Simulation summary

* SrGaAs [P3m1]: r2SCAN hole conductivity effective mass (directional harmonic mean) 0.272 m0
* Cs2GeCl5I [I4mm]: BEEF-vdW hole conductivity effective mass (directional harmonic mean) 1.391 m0, Voigt–Reuss–Hill shear modulus 4.94 GPa, modulus of elasticity (Hill average) 12.69 GPa, elastic tensor component C11 17.98 GPa, elastic tensor component C12 5.62 GPa
* Al2Te3 [I4_1md]: mBJ+SOC hole conductivity effective mass (directional harmonic mean) 0.483 m0
* ZrSn5N8 [R-3m]: PBEsol hole conductivity effective mass (directional harmonic mean) 0.801 m0